Calculated properties

MnP-type platinum monogermanide, (011)-oriented surface, sites: 1; RPA, on RPBE's structures; E_ads^RPA(CO) -0.35 eV